When Ca3Pd2In3Ge in P-62m is calculated with DFT-r2SCAN, the reflectance dip wavelength is 610 nm and the reflectance at the local minimum of the reflection spectrum is 53 %.

When ScNi2In in P6_3/mmc, hexagonal is calculated with DFT-r2SCAN, the reflectance dip wavelength is 420 nm and the reflectance at the local minimum of the reflection spectrum is 44 %.

We ran DFT-r2SCAN on MnNi3 in P63/mmc and found that its reflectance dip wavelength is 440 nm and its reflectance at the local minimum of the reflection spectrum is 56 %.

We ran r2SCAN+rVV10 on PaHBr2 in R3m, rhombohedral and found that its reflectance dip wavelength is 560 nm and its reflectance at the local minimum of the reflection spectrum is 7 %.

We ran DFT-r2SCAN on Mn2Pt5Cu in I4/mmm, tetragonal and found that its reflectance dip wavelength is 480 nm and its reflectance at the local minimum of the reflection spectrum is 57 %.

We ran DFT-r2SCAN on LaAgZn2 in F-43m and found that its reflectance dip wavelength is 410 nm and its reflectance at the local minimum of the reflection spectrum is 42 %.

When Ca2N (calcium subnitride) in Fd-3m, cubic is calculated with DFT-r2SCAN, the reflectance dip wavelength is 420 nm and the reflectance at the local minimum of the reflection spectrum is 16 %.

We ran DFT-r2SCAN on Sc3CuAl3Sn2 in P-62m, hexagonal and found that its reflectance dip wavelength is 460 nm and its reflectance at the local minimum of the reflection spectrum is 48 %.

When Yb2CdPb in Fm-3m, cubic is calculated with DFT-r2SCAN, the reflectance dip wavelength is 540 nm and the reflectance at the local minimum of the reflection spectrum is 54 %.

When NbCuGe in P4/nmm is calculated with DFT-r2SCAN, the reflectance dip wavelength is 540 nm and the reflectance at the local minimum of the reflection spectrum is 48 %.

When SmPdAs in P6_3mc, hexagonal is calculated with DFT-r2SCAN, the reflectance dip wavelength is 430 nm and the reflectance at the local minimum of the reflection spectrum is 37 %.

When ScZr2As3 in C2/m, monoclinic is calculated with DFT-r2SCAN, the reflectance dip wavelength is 620 nm and the reflectance at the local minimum of the reflection spectrum is 37 %.